compound & space group & system & theory & binding energy Eb of one inserted Be atom [eV] & excess volume of the cell with one added Be atom over the pristine cell [Å³] & change in total cell magnetisation on addition of one beryllium atom [μ_B] \\
\hline
Mo3C2 & R-3c & interstitial Be & r2SCAN & -1.19 & 6.6 & 0.00 \\